{"formula": "Ba2Cu2Cm2Ti2O11", "sg": "P4/mmm", "xc": "r2SCAN+U", "average net Bader charge per Ba atom [e]": 1.58, "average net Bader charge per Cu atom [e]": 1.10, "average Bader charge of Cm [e]": 2.14, "average net Bader charge per Ti atom [e]": 2.37, "average net Bader charge per O atom [e]": -1.31}
{"formula": "Rb3(O2)F5", "sg": "Cc, monoclinic", "xc": "DFT (r2SCAN)", "DOS effective mass md* of the conduction band [m₀]": 23, "effective DOS Nc (T = 300 K) [per cm³]": 2.7e+21, "gap to the next-higher conduction band in the same spin channel [eV]": 0.02, "hole DOS mass mdh [m₀]": 40, "effective valence band density of states (300 K) [per cm³]": 6.5e+21, "spacing between the uppermost valence band and the next one of like spin [eV]": 0.01}
{"formula": "Nb3S4", "sg": "P6_3/m, hexagonal", "case": "S-site Br (6-fold site), 6.25% Br doping", "xc": "DFT (r2SCAN)", "lattice parameter a [angstrom]": 9.743, "unit-cell parameter c [angstrom]": 3.401, "average of the 6 shortest interatomic distances from the doping site [angstrom]": 2.770, "change in average atomic volume [%]": 2.500}
{"formula": "Cu3Si", "sg": "I4/mmm, tetragonal", "xc": "DFT (r2SCAN)", "percent change in lattice parameter a per 1% change in volume": 0.34, "percentage change in lattice constant c for a volume change of 1%": 0.31}
{"formula": "MgIn2HfN4", "sg": "P2/m, monoclinic", "xc": "DFT (r2SCAN)", "volume per atom [Å3/atom]": 11.8}
{"formula": "GaAl2P3", "sg": "P31m, trigonal", "xc": "PET-OMat-S (machine-learned potential)", "ΔEf [eV per atom]": -0.55}
{"formula": "InTa(PO4)2(SO4)", "sg": "Cc, monoclinic", "xc": "r2SCAN shifted to the HSE06 gap", "n (E ∥ b, λ = 589 nm)": 1.68, "n(589 nm) at 17° from c": 1.68, "n (λ = 589 nm, E at 48° to a)": 1.71}
{"formula": "Tl2HgAuCl6", "sg": "C2/m, monoclinic", "xc": "r2SCAN+rVV10", "magnitude of the Au spin magnetic moment with spin-orbit coupling [μB]": 0.38}
{"formula": "CaSi7N10", "sg": "Pc", "xc": "DFT (r2SCAN)", "Froehlich coupling parameter of the electron polaron": 2.43, "polaron binding energy for electrons [meV]": 134, "m*_pol (electron) [m₀]": 0.90, "mean polar LO phonon energy [meV]": 54}
{"formula": "ZrIrPdSn", "sg": "F-43m, cubic", "xc": "DFT (r2SCAN)", "avg. Bader vol. (Zr) [Å^3]": 12.8, "avg. Bader vol. (Ir) [Å^3]": 22.6, "avg. Bader vol. (Pd) [Å^3]": 17.9, "avg. Bader vol. (Sn) [Å^3]": 17.3}
{"formula": "RhPt5", "sg": "P4/mmm, tetragonal", "case": "(001)-plane biaxial strain: +4.5%", "xc": "DFT (LDA)", "D(E) averaged from about 0.2 eV below to about 0.2 eV above EF [states/eV per atom]": 1.848}
{"formula": "hcp Ni", "sg": "P6_3/mmc, hexagonal", "xc": "DFT (r2SCAN)", "unscreened free-carrier plasma energy ħω_p [eV]": 7.16, "lowest bare plasma energy over all polarisations [eV]": 6.82, "plasmonic quality factor −ε1/ε2 at 633 nm": 0.83, "solar absorptivity of the opaque material [%]": 27, "daylight transmission at 10 nm thickness [%]": 21, "hyperbolic bandwidth [eV]": 0.00, "experiment": "Ni (Fm-3m): plasma energy 4.9 eV"}